DFT results

Zn2NCl (Pna2_1, No. 33); r²SCAN (remark: signs depend on the cell's orientation); lattice contribution to the linear electro-optic coefficient r13 -10.6 pm/V; lattice contribution to the linear electro-optic coefficient r23 -8.77 pm/V; lattice contribution to the linear electro-optic coefficient r33 4.85 pm/V; lattice contribution to the linear electro-optic coefficient r51 -1.56 pm/V; lattice contribution to the linear electro-optic coefficient r42 -1.18 pm/V
AgMg2GaTe4 (I-42m, No. 121); r2SCAN and r2SCAN+rVV10 (remark: signs depend on the cell's orientation); lattice contribution to the linear electro-optic coefficient r63 0.48 pm/V; lattice contribution to the linear electro-optic coefficient r41 0.02 pm/V
AsP2O7 (P1); r²SCAN (remark: signs depend on the cell's orientation); lattice contribution to the linear electro-optic coefficient r11 6.82 pm/V; lattice contribution to the linear electro-optic coefficient r31 5.74 pm/V; lattice contribution to the linear electro-optic coefficient r53 2.77 pm/V; lattice contribution to the linear electro-optic coefficient r21 3.89 pm/V; lattice contribution to the linear electro-optic coefficient r43 2.95 pm/V; lattice contribution to the linear electro-optic coefficient r33 3.54 pm/V
Ba2Ag2SeSF2 (P4mm, No. 99); r²SCAN (remark: signs depend on the cell's orientation); lattice contribution to the linear electro-optic coefficient r13 -0.34 pm/V; lattice contribution to the linear electro-optic coefficient r33 0.40 pm/V; lattice contribution to the linear electro-optic coefficient r51 0.13 pm/V
CsNbB2O6 (Pmn2_1, No. 31); r²SCAN (remark: signs depend on the cell's orientation); lattice contribution to the linear electro-optic coefficient r33 -1.78 pm/V; lattice contribution to the linear electro-optic coefficient r13 1.47 pm/V; lattice contribution to the linear electro-optic coefficient r51 -0.90 pm/V; lattice contribution to the linear electro-optic coefficient r23 0.62 pm/V; lattice contribution to the linear electro-optic coefficient r42 -0.09 pm/V
Tb3GaO6 (Cmc2_1, No. 36); r²SCAN (remark: signs depend on the cell's orientation); lattice contribution to the linear electro-optic coefficient r33 1.46 pm/V; lattice contribution to the linear electro-optic coefficient r23 -0.83 pm/V; lattice contribution to the linear electro-optic coefficient r51 -0.71 pm/V; lattice contribution to the linear electro-optic coefficient r13 -0.52 pm/V; lattice contribution to the linear electro-optic coefficient r42 -0.46 pm/V
C6H4MoN6O8Zn2 (I-42m, No. 121); r2SCAN and r2SCAN+rVV10 (remark: signs depend on the cell's orientation); lattice contribution to the linear electro-optic coefficient r63 0.35 pm/V; lattice contribution to the linear electro-optic coefficient r41 0.03 pm/V
Be2Sn2As3P (C2); r²SCAN (remark: signs depend on the cell's orientation); lattice contribution to the linear electro-optic coefficient r61 0.02 pm/V; lattice contribution to the linear electro-optic coefficient r43 -0.35 pm/V; lattice contribution to the linear electro-optic coefficient r41 0.13 pm/V; lattice contribution to the linear electro-optic coefficient r32 -0.52 pm/V; lattice contribution to the linear electro-optic coefficient r12 0.37 pm/V; lattice contribution to the linear electro-optic coefficient r52 -0.35 pm/V